First-principles data

crystal	space group	theory	result
YBiTe	I4/mmm	r²SCAN+rVV10	cell volume V 355.7 Å³; number of atoms in the cell 12; volume per atom 29.64 Å³
TaNbSb₂	Imm2, no. 44	LDA	cell volume V 163.4 Å³; number of formula units Z 2
Y₃Sb₂Te	P3̄m1, no. 164	r2SCAN	volume of the unit cell 178.8 Å³; number of formula units Z 1
Pt₂Ni₃Si₂	C2/m, no. 12	SevenNet-0 (machine-learned potential)	conventional cell volume (14 atoms) 177.2 Å³
Zn₇FeGaO₁₀	R3m, no. 160	r²SCAN+U	cell volume V (hexagonal axes) 652.6 Å³; number of formula units Z 3; volume per atom 11.45 Å³
BiCdInCl₆	P3̄1c, no. 163	r²SCAN+rVV10	unit cell volume (Z = 2) 551.5 Å³
Sr₂Ca₂Si₃GeN₄	Pm, no. 6	N12	volume of the conventional unit cell 187.2 Å³; number of formula units Z 1
TaNbBi₂O₁₀	Amm2, no. 38	WC	unit cell volume (28 atoms) 505.3 Å³; volume per atom 18.05 Å³
Yb2RuOsO6	C2/m	r2SCAN	unit cell volume (Z = 2) 233.2 Å³
TaNiAgAl	F4̄3m, no. 216	EAM (force field)	conventional cell volume 251.5 Å³; number of atoms in the cell 16
C₄H₇I₂NTe₂	Cc, no. 9	HSE06	conventional cell volume (64 atoms) 1217 Å³
Pt₂Cu₂TeS₃	I4/mmm, no. 139	SevenNet-l3i5 (machine-learned potential)	unit-cell volume 272.3 Å³; number of formula units Z 2; volume per atom 17.02 Å³
ε-In₂S₃	-	r²SCAN+rVV10	unit cell volume (hexagonal axes, Z = 6) 661.5 Å³; volume per atom 22.05 Å³
Ti₃ZnC	R3̄m, no. 166	PBEsol	cell volume V (hexagonal axes, 15 atoms) 209.6 Å³
Zr₃Cu₉Al₂	Immm, no. 71	r2SCAN	conventional cell volume 406.3 Å³; number of formula units Z 2
Bi₂CoTiO₆	Pm, no. 6	r²SCAN+U	cell volume (10 atoms) 138.6 Å³
SrCaGaSbO6	I-4	mBEEF	unit cell volume (Z = 2) 241.0 Å³; volume per atom 12.05 Å³
VCr₂GaB₄	Pmmm, no. 47	SevenNet-l3i5 (machine-learned potential)	unit cell volume 72.64 Å³; number of atoms in the cell 8
rock-salt RbI	Fm-3m	rSCAN	unit cell volume (Z = 4) 405.4 Å³
KIrBeH₆	P312, no. 149	r2SCAN	volume of the conventional unit cell 94.50 Å³; number of atoms in the cell 9
Co₂Hg₃Tl	Fd3̄m, no. 227	PBE	volume of the conventional unit cell (Z = 16) 1880 Å³
Cu₂CdZrTe₄	Aem2, no. 39	PBEsol	volume of the unit cell 935.9 Å³; number of atoms in the cell 32; volume per atom 29.25 Å³
rock-salt CsCl	Fm3̄m, no. 225	PBEsol+D3(BJ)	cell volume (Z = 4) 311.2 Å³
Sn₂GeSe₂S	Cm, no. 8	LDA	volume of the unit cell (Z = 4) 565.4 Å³
AgInAsI	R3m	PET-OMat-S+D3(BJ) (machine-learned potential)	unit cell volume (hexagonal axes, Z = 3) 375.8 Å³
TlNaCdSnS₄	I4̄, no. 82	SCAN	volume of the unit cell 423.5 Å³; number of atoms in the cell 16
CuMg₃₀MnO₃₂	P4/mmm, no. 123	r²SCAN+U	conventional cell volume (Z = 1) 598.4 Å³
WGeSi	I4mm, no. 107	PET-OMat-S (machine-learned potential)	unit-cell volume 87.18 Å³; number of formula units Z 2
α-Al₂O₃	-	PBE	cell volume V (hexagonal axes, Z = 6) 261.3 Å³; volume per atom 8.710 Å³
SrPd₄Ag	F4̄3m, no. 216	BLYP	volume of the unit cell 484.7 Å³; number of formula units Z 4; volume per atom 20.19 Å³
NaLaScNbO₆	R3, no. 146	HSE06	volume of the unit cell (hexagonal axes) 407.1 Å³; number of atoms in the cell 30
Nb₆WSi	Pm3̄, no. 200	SevenNet-0 (machine-learned potential)	volume of the unit cell (Z = 1) 140.3 Å³